DFT results

| compound | symmetry | functional | mean atomic volume [Å³ per atom] |
|---|---|---|---|
| orthorhombic Yb2CaLi4As2P2 | Immm, orthorhombic | r2SCAN | 18 |
| monoclinic Hg3Zn3Se2S4 | Cm, monoclinic | HSE06 | 24 |